First-principles data

## CsCl-type MgRh (Pm-3m), (310) surface
r2SCAN+rVV10 results
surface energy γ: 2.07 J m-2

## ScLiTe2 (P-3m1, No. 164), (0001) slab
r²SCAN results
surface energy γ: 0.36 J m-2

## GaKSe2 (I-4m2, No. 119), (114) slab
r2SCAN+rVV10 results
surface energy γ: 0.38 J m-2

## perovskite CrNdO3, (001) slab
r2SCAN+U results
surface energy γ: 1.75 J m-2